Simulation summary

compound; symmetry; system; functional; theoretical smallest direct gap [eV]
LuNaO2; P63/mmc; +2% [1-100] uniaxial strain; DFT-r2SCAN; 3.989